Simulation summary

Y2NBr2 [P-3m1] by r²SCAN → net magnetic moment per formula unit 0.00 μB
ZnY$_2$GeO$_6$ [C2/c] by r²SCAN → net magnetic moment per formula unit 0.00 μB
HfY$_2$O$_5$ [Cmcm] by HSE06+D3 → net magnetic moment per formula unit 0.00 μB
In$_2$Ti$_6$ON [Fm$\bar{3}$m] by WC (remark: doubtful: the smearing may have much effect on the result) → net magnetic moment per formula unit 0.00 μB
PtTe [R-3m] by r²SCAN+D4 → net magnetic moment per formula unit 0.00 μB
AlMn$_3$Nb$_2$ [P6$_3$/mmc] by PBEsol (remark: other calculations of this phase find no net moment) → net magnetic moment per formula unit 1.62 μB
Mg13In3 [Amm2] by r²SCAN → net magnetic moment per formula unit 0.00 μB
Ni$_7$FePt$_6$ [P4/mmm] by PBE (remark: another spin order may be lower) → net magnetic moment per formula unit 3.68 μB
YPtSi [Pnma] by r²SCAN → net magnetic moment per formula unit 0.00 μB
Na3TiV3O8 [C2/m] by r²SCAN+U → net magnetic moment per formula unit 2.00 μB
NiGeSe [Pca2$_1$] by PBE → net magnetic moment per formula unit 0.00 μB
MgAl$_2$H$_8$ (magnesium aluminum hydride) [C2/m] by vdW-DF-cx → net magnetic moment per formula unit 0.00 μB
CoVNaP$_2$ [I$\bar{4}$m2] by PBEsol (remark: another spin order may be lower) → net magnetic moment per formula unit 1.02 μB
Au$_5$Cu$_2$Mg [P4/mmm] by r²SCAN → net magnetic moment per formula unit 0.00 μB
Mg2HfTi2CN4 [R3m] by PBEsol → net magnetic moment per formula unit 0.00 μB
Ra$_2$SbBr [I4$_1$/amd] by HSEsol → net magnetic moment per formula unit 0.00 μB